Calculated properties

[PET-OMat-S (machine-learned potential)] La2Pt2Zn in C2/m: unit cell volume = 230.5 Å³, number of atoms in the cell = 10
[HSE06] As2GeSb2SiZn2 in C2: unit cell volume (16 atoms) = 401.6 Å³, volume per atom = 25.10 Å³
[r2SCAN] Y3GaOS in P21/m: cell volume V = 275.0 Å³, number of formula units Z = 2
[r²SCANh] Ga35AlN36 in P3m1: conventional cell volume = 810.7 Å³, number of atoms in the cell = 72, volume per atom = 11.26 Å³
[LDA] K2Se3Te in Cc: conventional cell volume = 742.6 Å³, number of formula units Z = 4, volume per atom = 30.94 Å³
[PBEsol] Heusler TiCu2In in Fm-3m: volume of the unit cell (16 atoms) = 234.0 Å³, volume per atom = 14.63 Å³
[r2SCAN] HgCd3Te4 in Pmm2: cell volume V (8 atoms) = 282.5 Å³
[r²SCAN+rVV10] HHgPSi in P3m1: unit cell volume (4 atoms) = 82.87 Å³
[LDA] Mo4N3 in I4/mmm: unit-cell volume (14 atoms) = 147.8 Å³
[MS-PBEl] AgAuMgSr in R3m: cell volume V (hexagonal axes, Z = 3) = 312.1 Å³
[MACE-MPA-0 (machine-learned potential)] GaIr8 in I4/mmm: volume of the conventional unit cell = 259.8 Å³, number of atoms in the cell = 18
[r2SCAN] H2O5Si2 in Ccc2: conventional cell volume (Z = 4) = 502.2 Å³
[r²SCAN+rVV10] CCl6F2Ta in P1: unit cell volume = 461.6 Å³, number of formula units Z = 2
[r2SCAN] CTi4 in R-3m: cell volume V (hexagonal axes) = 226.2 Å³, number of formula units Z = 3
[r²SCAN+U] CoF6Ni in P-1: cell volume V = 90.40 Å³, number of formula units Z = 1, volume per atom = 11.30 Å³
[r²SCAN+D3(BJ)] Al2GaInPSb3 in Amm2: cell volume V = 446.3 Å³, number of formula units Z = 2
[r2SCAN] CrO5Pa in P21/c: unit cell volume = 377.7 Å³, number of atoms in the cell = 28, volume per atom = 13.49 Å³
[LDA] Cu2HgSiTe4 in Pmn21: unit cell volume = 432.6 Å³, number of formula units Z = 2
[PBE+D3(BJ)] Cd2SeTe in P3m1: volume of the unit cell = 127.0 Å³, number of formula units Z = 1
[MACE-MPA-0 (machine-learned potential)] GaInN4Sc2 in R3m: conventional cell volume (hexagonal axes) = 274.0 Å³, number of formula units Z = 3
[r²SCAN+SOC] B20 NiSi: cell volume (8 atoms) = 89.00 Å³
[LDA] Ge3MoNbSi in Amm2: unit cell volume = 176.5 Å³, number of atoms in the cell = 12
[WC] ordered Si0.5Sn0.5 in I-4m2: unit cell volume (4 atoms) = 86.63 Å³
[PBEsol] AlAsGaSb in P3m1: unit-cell volume = 102.6 Å³, number of atoms in the cell = 4, volume per atom = 25.66 Å³
[r2SCAN] Ag6Ba2In in P-3m1: conventional cell volume = 224.7 Å³, number of formula units Z = 1, volume per atom = 24.97 Å³
[PET-MAD-S 1.6 (machine-learned potential)] GePdPt3Si3 in Pm: volume of the conventional unit cell = 122.9 Å³, number of atoms in the cell = 8
[PBEsol] Pd3Pb in Pm-3m: cell volume V = 65.85 Å³, number of atoms in the cell = 4
[MACE-MPA-0+D3(BJ) (machine-learned potential)] AgCs3O in P63/mmc: unit-cell volume = 378.3 Å³, number of atoms in the cell = 10
[PBEsol] Sr2RuO2S2 in Imm2: volume of the unit cell (Z = 2) = 248.6 Å³
[LDA] F2OSe in Pca21: volume of the conventional unit cell (Z = 4) = 213.1 Å³, volume per atom = 13.32 Å³
[r2SCAN] GaMgY in P-62m: unit cell volume = 202.4 Å³, number of atoms in the cell = 9
[GFN1-xTB (tight binding)] Al3As7Ga3In in R3m: volume of the conventional unit cell (hexagonal axes) = 974.1 Å³, number of formula units Z = 3, volume per atom = 23.19 Å³